RbPuGeS4 in P-1 / r2SCAN+rVV10 / principal component of the electric field gradient at the rubidium site: 2.55 ×10²¹ V/m² / quadrupole asymmetry parameter for rubidium: 0.26 / Rb NQCC (absolute value): 8.22 MHz / highest-frequency Rb NQR line: 4.16 MHz / principal component of the electric field gradient at the germanium site: -3.06 ×10²¹ V/m² / quadrupole asymmetry parameter for germanium: 0.43
Zr5Ru4Ir in P4/mmm / r²SCAN / elastic constant C11: 324 GPa / elastic constant C12: 134 GPa / elastic constant C13: 125 GPa / elastic constant C33: 339 GPa / elastic constant C44: 67.4 GPa / elastic constant C66: 69.2 GPa
C15 TiCo2 in Fd-3m, point defect Y_Ti, 1 in 8 / GGA-PBEsol / D(E) averaged from about 0.4 eV below to about 0.4 eV above EF: 1.360 states/eV per atom
AgPdSn2 in P4/mmm, on the lattice of AgInSn2 / GGA-PBEsol / calculated band gap Eg: 0.00 eV